Simulation summary

Crystal, Symmetry, Case, Theory, Remark, Result
HfAsTe, Immm, -, r2SCAN, "metallic, and in good metals electrons carry most of the heat", bulk over shear modulus 1.32; longitudinal sound speed 4.27 km/s; transverse sound speed 2.62 km/s; mean sound speed 2.89 km/s; Debye temperature 305 K; minimum lattice thermal conductivity 0.66 W/(m K)
Hg3Se2F2, I213, -, r2SCAN shifted to the HSE06 gap, -, direct absorption at 589 nm 0.00 per μm; efficiency of an ideal solar cell 0.5 μm thick by direct absorption 5.9 %
SrCu6Sb2, P4/mmm, -, r2SCAN, -, interband ε2 (0.5 eV) 27; interband ε2 (0.75 eV) 33; interband ε2 (1 eV) 30; interband ε2 (1.25 eV) 17; interband ε2 (1.5 eV) 18; interband ε2 (2 eV) 11
Sc3PdGa5, P-62m, -, r2SCAN, -, states at the Fermi level 0.26 per eV per atom
indium formate (C3H3InO6), P63, "hydrogen vacancy defect, direct coordinates 0.2 0.7 0.79, Wyckoff symbol 6c", HSE06, -, transition level above valence band (+1/-1) 3.94 eV; transition level below conduction band (+1/-1) 2.86 eV
NdMoBO6, P21/c, -, r2SCAN, 4f levels left out, energy above hull 14 meV/atom; density 5.13 g/cm³
Ag2HgSiTeS3, Cm, -, r2SCAN and r2SCAN+rVV10, -, refractive indices for light polarised (at θ = 4° from z and φ = 180° from x) 2.734; refractive indices for light polarised (along b) 2.737; refractive indices for light polarised (at θ = 86° from z and φ = 0° from x) 2.918
C3H5NSe2, P-1, -, rev-vdW-DF2, doubtful: it includes the strain energy of another functional's geometry, formation energy 0.03 eV per atom
TiTaRu6, P4/mmm, -, r2SCAN, -, lattice constant a 3.836 Å; lattice constant c 7.773 Å
InGa2N3, Cc, -, r2SCAN+rVV10, -, lattice thermal conductivity in its best direction at 300 K by the Boltzmann equation in r2SCAN 73.02 W/(m K)
Ca3MgNi2, C2/m, -, r2SCAN+rVV10, -, wavelength (dip in reflectance) 410 nm; reflectance (dip in reflectance) 47 %
BaMg5Sb4, P-3m1, -, r2SCAN + SOC, "The undoped crystal's own electrons and holes change the coefficient by 10 μV/K or more up to 10¹⁸ per cm³ at 600 K and up to 10¹⁹ at 900 K, and the second set's often at heavier doping and lower temperature too. Those values, of which some even have their sign reversed, hang on the gap, and on giving electrons and holes the same relaxation time. r2SCAN usually makes a gap too narrow. HSE06 gives these bands a gap of 0.65 eV", "undoped Seebeck coefficient (a, 300 K) -602 μV/K; undoped Seebeck coefficient (a, 600 K) -388 μV/K; undoped Seebeck coefficient (a, 900 K) -300 μV/K; undoped Seebeck coefficient (c, 300 K) 664 μV/K; undoped Seebeck coefficient (c, 600 K) 282 μV/K; undoped Seebeck coefficient (c, 900 K) 144 μV/K"
Y4PNS2, P2/m, -, r2SCAN, -, nearest neighbours (Y–N) 2.52 Å; nearest neighbours (Y–P) 2.69 Å; nearest neighbours (Y–S) 2.75 Å
Ca2AuN, R-3m, -, r2SCAN shifted to the HSE06 gap, -, refractive index at 589 nm (across c) 4.24; refractive index at 589 nm (along c) 3.78
Sc4Ni2Ir, R-3m, -, r2SCAN, -, "electrons per atom (filled shells, Sc 3d) 1.9; band centre from the Fermi level (filled shells, Sc 3d) -2.02 eV; electrons per atom (filled shells, Ni 3d) 8.9; band centre from the Fermi level (filled shells, Ni 3d) -2.08 eV; electrons per atom (filled shells, Ir 5d) 8.1; band centre from the Fermi level (filled shells, Ir 5d) -3.08 eV"
InGeS3, P-31m, "sheet, 4 layers", HSE06+D3, -, cleavage energy 0.21 J/m²